Simulation summary

Calculations on orthorhombic Sb3TeY4 in Pmmm, No. 47 with PBEsol+SOC yield a resistivity at 300 K (a) of 20 μΩ cm, a resistivity at 300 K (b) of 20 μΩ cm and a resistivity at 300 K (c) of 21 μΩ cm.
Calculations on tetragonal CaCoIrSi2 (calcium cobalt iridium silicide) in I-4m2, No. 119 with PBEsol+SOC yield a resistivity at 300 K (a) of 16 μΩ cm and a resistivity at 300 K (c) of 9.5 μΩ cm.
With r2SCAN, we obtain for hexagonal Ho3Rh9Sn3Si2 (holmium rhodium tin silicide) in P-62m, No. 189 a resistivity at 300 K (a) of 92 μΩ cm and a resistivity at 300 K (c) of 16 μΩ cm.
Calculations on tetragonal As2Ba3Cr2O5Sc2 in I4/mmm, No. 139 with PBEsol yield a resistivity at 300 K (a) of 190 μΩ cm and a resistivity at 300 K (c) of 22000 μΩ cm.
With r2SCAN, we obtain for trigonal PrAl2Si2 (praseodymium aluminum silicide) in P-3m1, No. 164 a resistivity at 300 K (a) of 13 μΩ cm and a resistivity at 300 K (c) of 91 μΩ cm.
With r2SCAN, we obtain for hexagonal scandium trialuminide (ScAl3) in P6_3/mmc, No. 194 a resistivity at 300 K (a) of 13 μΩ cm and a resistivity at 300 K (c) of 8.6 μΩ cm.
With r2SCAN, we obtain for 211 MAX phase AlCTa2 a resistivity at 300 K (a) of 9.7 μΩ cm and a resistivity at 300 K (c) of 53 μΩ cm. In the lab, it shows a resistivity of 23 μΩ cm (273 K) and a resistivity of 25.6 μΩ cm (ceramic).
Calculations on Sc2Pt in Pnma with PBEsol+SOC yield a resistivity at 300 K (a) of 250 μΩ cm, a resistivity at 300 K (b) of 120 μΩ cm and a resistivity at 300 K (c) of 160 μΩ cm.
With r2SCAN, we obtain for tetragonal CuGa2MnRh2Ti2 in P-4m2, No. 115 a resistivity at 300 K (a) of 23 μΩ cm and a resistivity at 300 K (c) of 30 μΩ cm.
With r2SCAN, we obtain for rhombohedral LaRh3 intermetallic in R-3m, No. 166 a resistivity at 300 K (a) of 88 μΩ cm and a resistivity at 300 K (c) of 100 μΩ cm.
Calculations on hexagonal LuAgSn intermetallic in P-62m, No. 189 with PBEsol+SOC yield a resistivity at 300 K (a) of 58 μΩ cm and a resistivity at 300 K (c) of 22 μΩ cm.
With PBEsol, we obtain for tetragonal CoNi2ZnN (cobalt nickel zinc nitride) in P4/mmm, No. 123 a resistivity at 300 K (a) of 60 μΩ cm and a resistivity at 300 K (c) of 33 μΩ cm.